Computed values

CaRh₂GaGe in P4/nmm / DFT-r2SCAN / bare conduction-electron plasma energy E_p: 4.42 eV / smallest principal Drude plasma energy ħω_p: 4.00 eV / ħω of the lowest plasmon: 14.03 eV / −ε′/ε″ (633 nm): 0.37 / percentage of solar radiation absorbed by an opaque slab: 37 % / visible light transmittance of a 10 nm film: 29 %
CuMnF6 in R-3 / r²SCAN+U (remark: without LO-TO splitting) / top zone-centre optical mode: 584 cm⁻¹